Calculated properties

compound & symmetry & theory & result \\
\hline
K$_3$Al$_2$Sb$_3$ (potassium aluminum antimonide) & Cmcm & r2SCAN+rVV10 & DOS-weighted average of E − E$_{VBM}$ over occupied Sb 5p states -1.86 eV \\
K3PaTe8 & I-42m & r2SCAN+rVV10 & DOS-weighted average of E − E$_{VBM}$ over occupied Te 5s states -10.79 eV; Te 5p orbital occupancy per atom 4.3; DOS-weighted average of E − E$_{VBM}$ over occupied Te 5p states -2.30 eV \\
Sr11InSb9 & Iba2 & r2SCAN+rVV10 & DOS-weighted average of E − E$_{VBM}$ over occupied Sb 5p states -1.54 eV \\
Ca$_3$InAs$_3$ (calcium indium arsenide) & Pnma & r2SCAN+rVV10 & DOS-weighted average of E − E$_{VBM}$ over occupied As 4p states -1.88 eV \\
Ge3 K2 Te5 & C2/m & r2SCAN+rVV10 & DOS-weighted average of E − E$_{VBM}$ over occupied Te 5s states -10.89 eV; Te 5p orbital occupancy per atom 4.4; DOS-weighted average of E − E$_{VBM}$ over occupied Te 5p states -2.30 eV \\
LiAgIn2I4 & P2/m & r2SCAN+rVV10 & DOS-weighted average of E − E$_{VBM}$ over occupied I 5p states -2.79 eV \\
At1 Cl1 Eu1 & Pnma & r2SCAN+rVV10 & DOS-weighted average of E − E$_{VBM}$ over occupied Cl 3p states -5.13 eV \\
C$_{10}$H$_8$Cl$_2$Fe & C2/c & r2SCAN+rVV10 & DOS-weighted average of E − E$_{VBM}$ over occupied Cl 3p states -4.16 eV \\
Zn$_3$Al$_2$Cr$_{12}$Se$_{24}$ (zinc aluminum chromium selenide) & I$\bar{4}$m2 & r2SCAN & DOS-weighted average of E − E$_{VBM}$ over occupied Se 4p states -2.90 eV \\
KCmSe$_2$ & R$\bar{3}$m & r2SCAN+rVV10 & DOS-weighted average of E − E$_{VBM}$ over occupied Se 4p states -1.52 eV \\
CsNaCeCl$_6$ (cesium sodium cerium chloride) & P$\bar{3}$1c & r2SCAN+rVV10 & DOS-weighted average of E − E$_{VBM}$ over occupied Cl 3p states -0.77 eV \\
LaY$_2$ScS$_6$ (lanthanum yttrium scandium sulfide) & R3 & r2SCAN+rVV10 & DOS-weighted average of E − E$_{VBM}$ over occupied S 3p states -1.59 eV \\